First-principles data

1. TiV3O8 (Cm): PBEsol net moment 3.0 μB per formula unit